First-principles data

According to r²SCAN, Zr3Cu2Zn9 (Immm) has an avg. Bader charge (Zr) of 1.49 e, an avg. Bader charge (Cu) of -0.42 e and an avg. Bader charge (Zn) of -0.40 e. At the rSCAN level, Ba2PBr (R-3m) shows an atomic volume of 37.5 A^3/atom. At the HSE level, MnS (P63mc) (remark: not the ground state) shows a computed band gap of 2.23 eV. At the r2SCAN+rVV10 level, a film of rhombohedral SrSn2As2(0001) on cubic rubidium auride (110) shows a shortest interfacial contact distance of 2.89 angstrom and a dipole-induced potential shift at the interface of 1.23 eV. At the r2SCAN+SOC level, a neutral Kr interstitial in Ca6InO8 (Fm-3m) (30-atom cell, from the pure elements) (remark: doubtful: it includes the strain energy of another functional's geometry) shows a formation enthalpy of 1.79 eV. According to r2SCAN+U, Na2CdNiCl6 (R3) has an energy above hull (E_hull) of 49 meV atom⁻¹ and a volumetric mass density of 3.16 g/cm^3. According to rSCAN, Ti2Se3Te (P-6m2) (-2.4% uniaxial strain along [0001]) has an electronic DOS in a window of about ±0.4 eV centered on the Fermi energy of 0.553 states/eV per atom. According to r²SCAN, ScRuSi2 (Pnma) has a plasma energy ħω_p of 2.68 eV, a r.m.s. Fermi speed of 2.88 ×10⁵ m/s, a λ × ρ0 of 21.5 ×10⁻¹⁶ Ω m², a lowest plasma frequency ωp of 1.97 eV, a maximum plasma frequency of 3.61 eV and a resistivity–mean free path product along the best axis of 12.9 ×10⁻¹⁶ Ω m². At the r²SCAN level, CaLaMg10 (Pmmm) shows a number of electrons in occupied 5d states per La atom of 3.0, a La 5d-band center vs. EF (occupied states) of -1.15 eV, a number of electrons in occupied 4f states per La atom of 0.1 and a La 4f-band center vs. EF (occupied states) of -0.86 eV. According to MS1, ordered Al1.5Ga0.5S2Te (Cm) has an electron effective mass m* of 0.43 mₑ. According to r2SCAN+SOC, L12 TaRh3 has an electronic DOS in a window of about ±0.2 eV centered on the Fermi energy of 0.486 states/eV per atom and an average Fermi velocity of 5.557 10⁵ m/s. According to r²SCAN, Y3Ni2Si3 (Cmcm) has an avg. Bader charge (Y) of 1.63 e, an avg. Bader charge (Ni) of -0.82 e and an avg. Bader charge (Si) of -1.08 e. According to r²SCAN, Zr6TiAl5 (Immm) has a resistivity–mean free path product along the worst axis of 36.2 ×10⁻¹⁶ Ω m². At the r²SCAN level, SrCu4Sn2 (I4/mcm) shows an imaginary dielectric function ε2 (interband only) at 3 eV of 16 and an imaginary dielectric function ε2 (interband only) at 5 eV of 5.7. According to r2SCAN+U+rVV10, Ba2La4CuPtO10 (Cmmm) (remark: the magnetic order is undecided) has a largest site-resolved magnetic moment of 0.63 μ_B, a magnetization of 0.04 T and an energy by which FM order is favored over the best competing order of 0.0 meV per magnetic atom. According to r²SCAN, LaHgGa (P63mc) has a magnetic moment per atom of 0.00 μB per atom. According to r²SCAN, Pr7Hg3 (P63mc) has a bulk modulus B0 of 42 GPa. At the r2SCAN+rVV10 level, P3221 SiO2(10-10) on P-31m SrSb2O6(10-11) shows a shortest interfacial contact distance of 1.63 angstrom. At the r²SCAN level, BaPt(PO4)2 (C2/m) shows a mean Bader atomic volume of barium of 24.9 Å^3, a mean Bader atomic volume of platinum of 12.0 Å^3, a mean Bader atomic volume of phosphorus of 2.9 Å^3 and a mean Bader atomic volume of oxygen of 14.7 Å^3. At the r2SCAN+rVV10 level, TcSe3O4 (Pm) shows an electron effective mass along [010] of 0.26 mₑ and an electron mass parallel to the c-axis of 1.5 mₑ. According to HSE06 + spin-orbit coupling, electron transport in AgZn2InTe4 (I-42m) has a highest power factor normalised by the relaxation time at 300 K of 1.3 ×10¹⁰ W/(m K² s), a highest power factor normalised by the relaxation time at 600 K of 5.3 ×10¹⁰ W/(m K² s) and a highest power factor normalised by the relaxation time at 900 K of 15 ×10¹⁰ W/(m K² s). At the r2SCAN+rVV10 level, nickel(001)/hafnium oxide (110) (polar orthorhombic hafnia structure) (remark: this method failed a lab check: a work of adhesion's change between two substrates) shows a work of separation of 2.14 J/m^2, a min(W_sep, 2γ_metal) of 2.14 J/m^2 and a contact angle of 105 deg. According to r²SCAN, Ca2ZnWO6 (C2/m) has an ε_inf of 4.49, an ionic contribution to the dielectric constant of 42.1, an index of refraction of 2.12, an optical anisotropy Δn of 0.014, a sub-gap reflectivity R of 0.129 and a high-frequency polarizability α∞ of 15.1 Å³ per formula unit. At the r²SCAN level, Ba2IrPtGe (P4/nmm) (remark: metallic, and in good metals electrons carry most of the heat) shows a K/μ of 2.48, a speed of longitudinal sound waves of 3.07 km s⁻¹, a transverse wave speed cT of 1.57 km s⁻¹, an average sound velocity of 1.76 km s⁻¹, a characteristic Debye temperature Θ of 171 K and a κ_min of 0.37 W/(m K).